## PbTiO3 (space group R3m)
r²SCANh results
unit cell volume (hexagonal axes, Z = 3): 186.6 Å³
volume per atom: 12.44 Å³

## RbO (space group Cmce)
r²SCAN+D3(BJ)-ATM results
unit cell volume (16 atoms): 347.6 Å³

## TaInPI (space group P3m1)
rev-vdW-DF2 results
unit cell volume (4 atoms): 104.4 Å³
volume per atom: 26.10 Å³

## Zr3RhSe (space group Cmcm)
r²SCAN results
unit cell volume: 417.6 Å³
number of atoms in the cell: 20

## NbNiZn (space group Pmma)
r²SCAN results
unit cell volume (6 atoms): 83.46 Å³

## Sc2Ir (space group I4/mmm)
LDA results
unit cell volume: 113.4 Å³
number of atoms in the cell: 6

## CsRbLi2Te2 (space group P4mm)
PET-OMat-S (machine-learned potential) results
unit cell volume: 208.0 Å³
number of formula units Z: 1

## GdAgOSe (space group P4/nmm)
mBEEF results
unit cell volume: 149.8 Å³
number of atoms in the cell: 8

## KAuS2 (space group P4/mbm)
PBEsol results
unit cell volume: 193.8 Å³
number of formula units Z: 2

## Ca3La2Ag3IrF18 (space group Pm)
PBE0 results
unit cell volume (Z = 1): 384.2 Å³
volume per atom: 14.23 Å³

## Li7Rh5Ir2B4 (space group Cmmm)
r²SCAN results
unit cell volume: 444.2 Å³
number of formula units Z: 2

## Y2Sc6SbAs7 (space group Imm2)
r²SCAN results
unit cell volume: 712.1 Å³
number of formula units Z: 2

## Fe2Ni5Zn (space group I4/mmm)
MACE-MPA-0 (machine-learned potential) results
unit cell volume: 183.9 Å³
number of formula units Z: 2

## GaSbO4 (space group Pnc2)
r²SCAN results
unit cell volume (12 atoms): 127.3 Å³

## Ge4S3SeTe4 (space group P3m1)
r²SCAN+rVV10 results
unit cell volume (12 atoms): 291.6 Å³

## TiP2Se3S3 (space group R3)
r²SCAN results
unit cell volume (hexagonal axes, Z = 3): 690.1 Å³

## double perovskite Sr2YbNbO6
HSE06 results
unit cell volume: 275.8 Å³
number of formula units Z: 2
volume per atom: 13.79 Å³

## CsK (space group Pm-3m)
r²SCAN results
unit cell volume: 196.5 Å³
number of formula units Z: 1

## ZnSnAsP (space group I2_12_12_1)
HSE06 results
unit cell volume: 385.6 Å³
number of formula units Z: 4

## CuAl3 (space group C2/m)
PBE results
unit cell volume: 121.3 Å³
number of formula units Z: 2

## CsRb2NaF4 (space group Imm2)
PBEsol results
unit cell volume: 341.6 Å³
number of atoms in the cell: 16

## Zn2In2Bi (space group P4/mbm)
r²SCAN results
unit cell volume: 233.2 Å³
number of atoms in the cell: 10

## Sn (space group Fmmm)
rev-vdW-DF2 results
unit cell volume (4 atoms): 110.0 Å³

## YScRhIr (space group F-43m)
r²SCAN results
unit cell volume (Z = 4): 292.0 Å³

## chalcopyrite CdSnP2 (space group I-42d)
LDA results
unit cell volume: 390.2 Å³
number of formula units Z: 4
volume per atom: 24.39 Å³

## Mg2Si2GeO8 (space group C2)
r²SCAN+D3(BJ)-ATM results
unit cell volume: 242.7 Å³
number of formula units Z: 2

## CrMoNi8 (space group P4/m)
HSE06 results
unit cell volume (Z = 1): 108.5 Å³

## Zr2CoP (space group Amm2)
r²SCAN results
unit cell volume (8 atoms): 134.4 Å³

## BaRh2Ge4S6 (space group Pbca)
r²SCAN results
unit cell volume: 1042 Å³
number of formula units Z: 4

## CdB4Si (space group Pmmm)
r²SCAN results
unit cell volume (6 atoms): 61.17 Å³

## Y4IrSe3 (space group Cmmm)
PET-MAD-S 1.6 (machine-learned potential) results
unit cell volume: 395.3 Å³
number of formula units Z: 2

## FeNiAs (space group P-62m)
SevenNet-0 (machine-learned potential) results
remark: not the ground state
unit cell volume (9 atoms): 112.3 Å³